Simulation summary

compound, symmetry, case, functional, remark, net moment change per monovacancy (ΔM_vac) [μB]
orthorhombic V2Li2Si2O9, Pbcn, neutral O vacancy, r2SCAN+U, -, 2
monoclinic Cu2GeS3, Cc, neutral S vacancy, r2SCAN, -, 0.00
ScZr4N4, I4/m, neutral N vacancy, r2SCAN, -, 0.00
tetragonal RhNiEr2Sb2, P-4m2, neutral Rh vacancy, r2SCAN+rVV10, 4f moments left out, 0.00
orthorhombic GaInF4, Pnma, neutral In vacancy, r2SCAN, -, 0.00
monoclinic NiCaSi2O6, C2/c, neutral O vacancy, r2SCAN+U, -, 0.00
Cu2HgSnSe3S, Cm, neutral Se vacancy, r2SCAN, -, 0.00
Ti3N2, R-3c, neutral N vacancy, r2SCAN, -, 0.00